PuPb3Na2S6 (No. 12) by r²SCAN+rVV10 → magnetic moment 0.00 μB per formula unit
TaAlCaO5 (No. 15) by DFT (r2SCAN) → total spin moment 0.00 μB per formula unit
Ni2La3B2N3 (No. 139) by DFT (PBE) → total spin moment per formula unit 0.00 μB
Au5Mg4LiGe5 (No. 82) by DFT (PBEsol) → magnetic moment 0.00 μB per formula unit
BaFe2P2O8 (No. 1) by r²SCAN+U → total spin moment 0.00 μB/formula unit
C1b MnNiSb by DFT (PBEsol) → magnetic moment per formula unit 4.00 μB
antimony phosphide (SbP) (No. 225) by DFT (r2SCAN) → magnetic moment 0.00 μB/formula unit
NiPt2Co6 (No. 12) by DFT (r2SCAN) (remark: another spin order may be lower) → total magnetic moment 12.59 μB per formula unit